Simulation summary

MgIn3Sn2 [Cmmm] | DFT-r2SCAN | density 6.57 g/cm³
Ba3IrO6 [P21/c] | DFT-r2SCAN | density 7.20 g/cm³ | energy above competing phases -35 meV/atom | cohesive energy 5.28 eV/atom
amorphous Cu39P5W56 alloy | DFT-r2SCAN (remark: a learned potential made the glass; some cells are partly ordered) | density 14.9 g/cm³
Cu8Ga7NbO16 [P1] | DFT-r2SCAN | density 5.83 g/cm³ | energy above competing phases 259 meV/atom | cohesive energy 4.57 eV/atom
SrNb2O3 [I4/mmm, no. 139] | DFT-r2SCAN | density 6.10 g/cm³ | cohesive energy 6.28 eV/atom | states at Fermi level 0.361 per eV per atom
a-Hf0.61Si0.23Al0.16O1.92 | r²SCAN+rVV10 (remark: a learned potential made the glass) | density 7.014 g/cm³ | Young's modulus 131.351 GPa | mean coordination of the cations 5.495 | mean bond length 1.983 Å | formation energy -3.466 eV/atom
RbReO3S [P21/c] | DFT-r2SCAN | density 4.45 g/cm³ | energy above competing phases 71 meV/atom | cohesive energy 4.94 eV/atom
Ba2Pd3Sb4 [I4/mmm] | DFT-r2SCAN | density 7.40 g/cm³ | energy above competing phases 38 meV/atom | cohesive energy 3.80 eV/atom | states at Fermi level 0.39 per eV per atom
HgF2 [P4_2/mnm, no. 136] | DFT-r2SCAN | density 7.91 g/cm³ | energy above competing phases 50 meV/atom | cohesive energy 2.30 eV/atom [observed: HgF2 (Fm-3m): cohesive energy = 2.25 eV per atom (heats of formation)]
YZn2Ga2 [P4/nmm] | DFT-PBEsol | density 6.793 g/cm³ | mean distance to the nearest neighbour 2.573 Å | lattice constant a 4.061 Å | lattice constant c 10.65 Å | mean distance from the Zn site to its first shell of neighbours 2.496 Å
a-In0.85W0.15O1.725 | r²SCAN+rVV10 (remark: a learned potential made the glass) | density 7.008 g/cm³ | Young's modulus 101.361 GPa | mean coordination of the cations 5.673 | mean bond length 2.122 Å | formation energy -1.894 eV/atom
Y4B3C4 [P-1, no. 2] | r²SCAN+rVV10 | density 4.77 g/cm³ | energy above competing phases -10 meV/atom | cohesive energy 6.72 eV/atom | states at Fermi level 0.17 per eV per atom
Li2SiO3 [Cmc2_1, no. 36] | DFT-r2SCAN | density 2.55 g/cm³ | energy above competing phases -42 meV/atom | cohesive energy 5.46 eV/atom [observed: density = 2.52 g/cm³ (298 K)]
GaAl2N3 [Cmc21] | DFT-r2SCAN | density 4.28 g/cm³ | energy above competing phases 2 meV/atom | cohesive energy 5.37 eV/atom
Hg3Be5S7Se [P3m1, no. 156] | DFT-HSE06 | density 5.321 g/cm³ | mean distance to the nearest neighbour 2.200 Å | lattice constant a 3.685 Å | lattice constant c 25.21 Å | mean distance from the Be site to its 4 nearest neighbours 2.197 Å
RbCoF3 [P4/mmm, no. 123] | DFT-r2SCAN | density 4.872 g/cm³ | mean distance to the nearest neighbour 2.213 Å | lattice constant a 4.080 Å | lattice constant c 4.124 Å | mean distance from the Rb site to its 12 nearest neighbours 2.895 Å [observed: RbCoF3 (perovskite (cubic), Pm-3m): density = 4.757 g/cm³ (295 K, X-ray)]